1. AgNiO(AsO$_4$) (P$\bar{1}$): r²SCAN+U elastic constant (C45) 5.5 GPa, elastic constant (C46) 3.6 GPa, elastic constant (C56) 18.4 GPa
2. Ge$_3$Si$_2$ (C2/c), indium substitutional on germanium (InGe) (site 1 of 3), substituted fraction x = 1/18: LDA theoretical widest gap near the Fermi level 0.253 eV, theoretical gap between filled and empty levels 0.000 eV; vs experiment: Si0.4Ge0.6 (alloy, amorphous): optical gap = 1.53 eV (film, hydrogenated (about 10 at.% H), E04 gap (absorption 10^4 cm-1), photothermal deflection spectroscopy)
3. Mn$_6$OF$_{11}$ (C2): HSE06 theoretical band gap 1.30 eV
4. ZnPt$_5$ (C2/m): HSE06 density of states within about 0.2 eV of the Fermi level 0.642 states/eV per atom
5. NbRu3Ge2 (P4/mmm), (110) surface, 4.2 Å film: HSE06 theoretical band gap 0.00 eV
6. Ni$_3$GeSe$_2$ (P6$_3$/mmc): r2SCAN (remark: the magnetic order is undecided) largest atomic moment 0.25 μB, magnetisation 0.07 T, size of the spin polarisation at Fermi level 7 %, lead of parallel spins over the best other order 1 meV per magnetic atom
7. KGaP2O7 (P21/c): r2SCAN electron density of states mass 0.51 m_e, effective density of conduction states at 300 K 9e+18 per cm³, distance to the next conduction band 1.18 eV, hole mass 4.1 m_e, hole density of states mass 4.5 m_e, effective density of valence states at 300 K 2.4e+20 per cm³
8. Sr3Y2Ge3O12 (Ia-3d): r2SCAN energy above hull 0.0 meV/atom, cohesive energy 5.87 eV/atom, density 5.01 g/cm³
9. ScTaO$_4$ (Pnc2), vanadium substitutional on scandium: r²SCAN with HSE06 band edges (remark: further charges may be stable) unpaired electrons (charge +2) 0.00, unpaired electrons (charge +1) 1, unpaired electrons (charge 0) 2, unpaired electrons (charge -1) 3
10. CsRbPdSi2 (P3m1): PBEsol hole mass (harmonic mean over directions) 0.639 m_e, shear modulus (Hill average) 8.09 GPa, Young's modulus (Hill average) 21.32 GPa, elastic constant C11 18.58 GPa, elastic constant C12 10.34 GPa
11. Sr$_3$IrO$_6$ (P1): r2SCAN elastic constant (C44) 53.7 GPa, elastic constant (C55) 38.0 GPa, elastic constant (C66) 55.0 GPa, elastic constant (C14) -2.5 GPa, elastic constant (C15) -1.6 GPa, elastic constant (C16) 5.9 GPa
12. Ba$_6$SbP$_3$ (P2$_1$/m): r²SCAN+rVV10 highest phonon frequency 250 cm-1, highest longitudinal phonon frequency at gamma 247 cm-1, mean phonon frequency 109 cm-1, Debye temperature of the mean phonon frequency 209 K, widest phonon gap 26 cm-1, zero point energy 20.3 meV/atom
13. tantalum (110) deposited on polar orthorhombic hafnia-structured zirconia (100): r²SCAN+rVV10 (remark: this method failed a lab check: a work of adhesion's change between two substrates) work of separation 2.67 J/m², work of adhesion (at most twice the metal's surface energy) 2.67 J/m², contact angle 94 degrees
14. Sb$_2$S$_{0.312}$Se$_{2.688}$ (Pnma), chemically disordered alloy: r²SCAN+rVV10 formation energy -0.29 eV per atom
15. Pd$_5$AuCu$_2$ (I4/mmm), neutral gold vacancy defect (VAu), 32-atom supercell: r²SCAN+rVV10+SOC density of states within about 0.4 eV of the Fermi level 0.840 states/eV per atom
16. dehydroxylated pyrophyllite (Al$_2$Si$_4$O$_{11}$), free holes: r²SCAN+SOC (remark: The holes are so heavy that they may hop rather than move in bands, which the calculation assumes) highest power factor over relaxation time (300 K) 4.6 ×10¹⁰ W/(m K² s), highest power factor over relaxation time (600 K) 3.8 ×10¹⁰ W/(m K² s), highest power factor over relaxation time (900 K) 2.8 ×10¹⁰ W/(m K² s)